Task: estimate the DFT-PBE result for Ag2CuS2TaTe2 (Cmm2).
Answer: cell volume V 454.6 Å³ and number of atoms in the cell 16

Task: estimate the HSE12s result for CNOTi6 (P4_2nm).
Answer: volume of the conventional unit cell (Z = 2) 219.5 Å³

Q: What does MACE-MPA-0 (machine-learned potential) give for V5Te4 (I4/m)?
A: The unit cell volume (18 atoms) is 375.1 Å³ and the volume per atom is 20.84 Å³.

Task: estimate the DFT-PBEsol result for PdAg4Zn5 (P4/mmm).
Answer: volume of the unit cell (Z = 1) 148.6 Å³

Q: What does MACE-MPA-0 (machine-learned potential) give for As3PSiSnZn2 (P1)?
A: The unit cell volume (8 atoms) is 187.6 Å³.

Q: What does r2SCAN+rVV10 give for MgIn2S4 (P-3m1)?
A: The cell volume (Z = 1) is 165.8 Å³ and the volume per atom is 23.68 Å³.

Q: What does DFT-r2SCAN give for Zn3InGaO6 (zinc indium gallium oxide) (R3m)?
A: The cell volume V (hexagonal axes, Z = 3) is 388.7 Å³.

Q: What does DFT-PBE give for WC-type MoN (P-6m2)?
A: The cell volume V (Z = 1) is 20.47 Å³.

Q: What does DFT-r2SCAN give for V2FeB2 (vanadium iron boride) (Immm)?
A: The unit cell volume is 94.00 Å³ and the number of atoms in the cell is 10.

Task: estimate the DFT (LDA) result for Cu2O (Pn-3m).
Answer: volume of the conventional unit cell 73.15 Å³ and number of formula units Z 2

Task: estimate the PET-OMAD-S (machine-learned potential) result for Ru (Cmcm).
Answer: volume of the unit cell 53.24 Å³ and number of atoms in the cell 4

Task: estimate the r2SCAN+rVV10 result for CrMn2S6Sb (Cm).
Answer: cell volume V 397.2 Å³ and number of formula units Z 2

Task: estimate the DFT-r2SCAN result for ordered Ta0.25Nb0.75Co (Pm).
Answer: unit cell volume 113.2 Å³ and number of atoms in the cell 8

Task: estimate the MACE-MPA-0+D3(BJ) (machine-learned potential) result for LiTaS3 (lithium tantalum sulfide) (Pnma).
Answer: unit cell volume (20 atoms) 359.8 Å³

Q: What does DFT-r2SCAN give for Ca2NiZn2P3 (calcium nickel zinc phosphide) (P6_3/mmc)?
A: The cell volume V (Z = 2) is 294.9 Å³.

Q: What does r2SCAN+rVV10 give for Tl3InCl6 (thallium indium chloride) (P4_2/m)?
A: The volume of the unit cell is 546.6 Å³ and the number of atoms in the cell is 20.

Task: estimate the SevenNet-0+D3(BJ) (machine-learned potential) result for InGaO3 (R-3).
Answer: unit cell volume (hexagonal axes, Z = 6) 341.8 Å³

Q: What does DFT-r2SCAN give for the La-Co-Ni compound LaCoNi (Imma)?
A: The cell volume (12 atoms) is 234.1 Å³ and the volume per atom is 19.51 Å³.

Q: What does DFT (LDA) give for ZrS2 (P-3m1)?
A: The unit cell volume (3 atoms) is 62.77 Å³.

Task: estimate the PET-OMAD-S (machine-learned potential) result for Au3As (gold arsenide) (Pm-3m).
Answer: unit cell volume 69.62 Å³, number of atoms in the cell 4 and volume per atom 17.41 Å³

Task: estimate the DFT (LDA) result for pilsenite (Bi4Te3).
Answer: unit cell volume (hexagonal axes, Z = 3) 690.4 Å³ and volume per atom 32.88 Å³

Q: What does PET-MAD-S 1.6 (machine-learned potential) give for the Rh-Pt compound RhPt (R-3m)?
A: The cell volume (hexagonal axes, Z = 3) is 87.34 Å³.

Q: What does PET-OMat-S (machine-learned potential) give for the Sc-V-Pd compound Sc2VPd3 (P2/m)?
A: The unit-cell volume is 103.5 Å³ and the number of formula units Z is 1.

Q: What does DFT-r2SCAN give for CuHgInTe3 (copper mercury indium telluride) (Cm)?
A: The unit-cell volume is 383.6 Å³ and the number of formula units Z is 2.

Task: estimate the DFT-PBEsol result for Mg3Cu2Tl (P4/mmm).
Answer: unit-cell volume (Z = 1) 107.9 Å³ and volume per atom 17.98 Å³

Q: What does r2SCANh give for Mg15NiSn16P32 (magnesium nickel tin phosphide) (P-4)?
A: The unit-cell volume is 1581 Å³, the number of atoms in the cell is 64 and the volume per atom is 24.70 Å³.

Task: estimate the DFT-r2SCAN result for the Ca-Y compound Ca3Y (Cmmm).
Answer: cell volume (8 atoms) 318.3 Å³ and volume per atom 39.79 Å³

Q: What does GFN1-xTB (tight binding) give for Ga2InAs3 (gallium indium arsenide) (Imm2)?
A: The unit cell volume (12 atoms) is 292.6 Å³ and the volume per atom is 24.39 Å³.

Task: estimate the DFT-r2SCAN result for the Zr-Bi-Ga compound Zr3Bi2Ga (Cmcm).
Answer: unit cell volume 574.3 Å³ and number of atoms in the cell 24

Task: estimate the DFT (LDA) result for BaAl2Te4 (barium aluminum telluride) (I422).
Answer: conventional cell volume 461.3 Å³ and number of atoms in the cell 14

Q: What does DFT (LDA) give for potarite (HgPd) (P4/mmm)?
A: The cell volume V is 32.99 Å³ and the number of formula units Z is 1.

Task: estimate the r2SCAN+rVV10 result for Cs2PbI2F2 (I4/mmm).
Answer: unit cell volume (Z = 2) 464.0 Å³